Calculations on Ba<sub>2</sub>GeO<sub>6</sub>Zr (P4/mmm) with PBEsol (remark: without LO-TO splitting) yield an ω<sub>max</sub>(Γ) of 704 cm⁻¹.

With r2SCAN+U, we obtain for ferric arsenate (FeAsO<sub>4</sub>) (P-1) a 45 component of the elastic stiffness tensor in Voigt notation of -4.6 GPa, a 46 component of the elastic stiffness tensor in Voigt notation of 4.2 GPa and a 56 component of the elastic stiffness tensor in Voigt notation of 1.8 GPa.

In the lab, MnTiO3 (pyrophanite, R-3) shows a formation enthalpy of -1350.7 kJ/mol, or -2.7998 eV/atom (298 K). Calculations on manganese titanate (MnTiO<sub>3</sub>) (R-3c) with r2SCAN+U yield a formation energy of -2.76 eV atom⁻¹.

Calculations on Bi<sub>3</sub>O<sub>3</sub>S (R-3) with r2SCAN yield a 11 component of the elastic stiffness tensor in Voigt notation of 55.6 GPa, a 12 component of the elastic stiffness tensor in Voigt notation of 7.8 GPa, a 13 component of the elastic stiffness tensor in Voigt notation of 19.0 GPa, a 33 component of the elastic stiffness tensor in Voigt notation of 68.1 GPa, a 44 component of the elastic stiffness tensor in Voigt notation of 33.6 GPa and a 14 component of the elastic stiffness tensor in Voigt notation of -4.1 GPa.

With r2SCAN+rVV10, we obtain for ordered Ba<sub>0.5</sub>Sr<sub>0.5</sub>IrSi (P4mm) a 400–700 nm absorption cross section per volume of a sphere in water in the small-particle limit of 22 μm²/μm³ and a 700–1350 nm absorption cross section per volume of a sphere in water in the small-particle limit of 7.8 μm²/μm³.

Calculations on Li4NiPd3O8 (C2/m) with r2SCAN+U yield a formation energy of -1.30 eV atom⁻¹.

With r2SCAN+rVV10, we obtain for monolayer Bi2Te3 on W(100) (remark: the sheet didn't stay whole) a W<sub>ad</sub> (unrelaxed) of 4.01 J/m2, a vertical separation d<sub>z</sub> at the interface of 1.86 Å, a work function Φ of the contact of 4.20 eV and a ΔE<sub>vac</sub> on adding the sheet of 0.234 eV.

Calculations on a substitutional Na impurity at the Sc site in discandium carbide (P-3m1) (1-in-18 replacement) with PET-MAD-S 1.6 (machine-learned potential) yield a substitution energy E<sub>sub</sub> of 2.23 eV.

Calculations on La<sub>2</sub>P<sub>3</sub>Pt<sub>7</sub>Sc (I-4m2) with r2SCAN yield a R(450 nm) of 45 %, a R(550 nm) of 52 %, a R(633 nm) of 51 % and a R(650 nm) of 52 %.

Calculations on Ba<sub>3</sub>Hf<sub>2</sub>O<sub>9</sub>Ti (P-3m1) with r2SCAN yield an average Bader charge of Ba of 1.57 e, an average Bader charge of Hf of 2.67 e, an average Bader charge of Ti of 2.35 e and an average Bader charge of O of -1.38 e.

With r2SCAN+rVV10, we obtain for AlAu<sub>2</sub>Ti (P4/mmm) a N(E) within ~0.2 eV of E<sub>F</sub> of 0.465 states/eV per atom, a mean Fermi speed of 6.096 10⁵ m/s, a spin polarization ratio near the Fermi energy of 20.32 % and a maximum atom-resolved spin moment of 0.894 μB.

With r2SCAN, we obtain for Al<sub>2</sub>Cu<sub>8</sub>Zn (P-1) a 3d-projected local density of states at the Fermi level per eV per copper atom of 0.088, a 3d-projected local density of states at the Fermi level per eV per zinc atom of 0.009 and a 3p-projected local density of states at the Fermi level per eV per aluminum atom of 0.43.